DFT results

At the DFT (PBEsol) level, Ni2PdCo in P-6m2, no. 187 shows a lowest ω_opt(Γ) (< 0 if imaginary) of 76.35 cm⁻¹.
At the r2SCAN meta-GGA level, KRbMg3GeP4 in P2 (+2.4% uniaxial strain along [001]) shows a lowest ω_opt(Γ) (< 0 if imaginary) of 48.97 cm⁻¹.
At the DFT (PBEsol) level, Ba2ZnO3 in C2/c shows a lowest ω_opt(Γ) (< 0 if imaginary) of 53.18 cm⁻¹, a direction-averaged optical dielectric constant of 4.442 and a directionally averaged long-wavelength refractive index of 2.108.
At the PET-OMat-S (machine-learned potential) level, Zn3BeMg2Te6 in P3m1, no. 156 shows a lowest ω_opt(Γ) (< 0 if imaginary) of 23.28 cm⁻¹, an orientation-averaged phonon thermal conductivity at room temperature of 7.168 W/(m K), a κ_L perpendicular to c at room temperature of 7.583 W/(m K), a lattice thermal conductivity in the c direction at room temperature of 6.339 W/(m K) and a lattice thermal conductivity (κ_xx + κ_yy + κ_zz)/3 at room temperature with one isotope per element of 7.386 W/(m K).
At the DFT (PBEsol) level, CrMgO4 in I41/amd, no. 141 shows a lowest ω_opt(Γ) (< 0 if imaginary) of 69.24 cm⁻¹, a direction-averaged optical dielectric constant of 4.191 and a directionally averaged long-wavelength refractive index of 2.047.
At the r2SCAN meta-GGA level, Cd6Te5Se in Cm, no. 8 shows a lowest ω_opt(Γ) (< 0 if imaginary) of 26.55 cm⁻¹.
At the HSEsol level, Ta2TiSi2C5 in P3m1, no. 156 shows a lowest ω_opt(Γ) (< 0 if imaginary) of 52.81 cm⁻¹.
At the DFT (PBEsol) level, hafnon (HfSiO4) (+3% biaxial strain in the (001) plane) shows a lowest ω_opt(Γ) (< 0 if imaginary) of 154.1 cm⁻¹, a direction-averaged optical dielectric constant of 3.963, a directionally averaged long-wavelength refractive index of 1.991 and a refractive index difference n_e − n_o of 0.079. Experiment gives unstrained HfSiO4 (phase not stated) an electronic permittivity of 3.8.
At the DFT (PBEsol) level, AlTaO4 in Cmmm shows a lowest ω_opt(Γ) (< 0 if imaginary) of 108.1 cm⁻¹.
At the r²SCAN+D3(BJ) level, Mg2Cl3Br in Pmm2 shows a lowest ω_opt(Γ) (< 0 if imaginary) of 47.17 cm⁻¹.
At the WC level, YBa in Cmmm, no. 65 shows a lowest ω_opt(Γ) (< 0 if imaginary) of -37.02 cm⁻¹.
According to DFT (PBEsol), WTl2Cl6 in Fm-3m, no. 225 has a lowest ω_opt(Γ) (< 0 if imaginary) of 22.86 cm⁻¹.